Compound & Symmetry & Case & Functional & Mean outward shift of the defect site's first shell of neighbours [Å] & Largest shift of a host atom [Å] \\
\hline
KH$_2$N & P2$_1$2$_1$2 & neutral V$_\text{N}$, 32-atom cell & r²SCAN & 0.043 & 0.768 \\
BaSn$_2$O$_3$ & Pnna & neutral V$_\text{Sn}$, 24-atom cell & r²SCAN & 0.904 & 1.932 \\
Na$_2$TlSbI$_6$ & R3 & neutral V$_\text{Na}$ (site 1 of 2), 30-atom cell & r²SCAN & 0.027 & 0.627 \\
Ti$_2$VRuO$_6$ & R3 & neutral Ti$_\text{Ru}$, 40-atom cell & r²SCAN & -0.064 & 0.077 \\
K$_2$Ca$_2$SbBi & P4mm & neutral Sb$_\text{Bi}$, 24-atom cell & r²SCAN & -0.015 & 0.055 \\
Sn$_2$Si$_6$C$_7$Ge & R3m & neutral Ge$_\text{C}$ (site 7 of 7), 48-atom cell & r²SCAN & 0.307 & 0.511 \\
Na$_2$CdGeO$_4$ & I-4 & neutral V$_\text{Ge}$, 40-atom cell & r²SCAN & -0.295 & 0.852 \\
ordered MoS$_{1.5}$Te$_{0.5}$ & Pmm2 & neutral V$_\text{Mo}$ (site 4 of 4), 24-atom cell & r2SCAN+rVV10 & 0.035 & 0.088 \\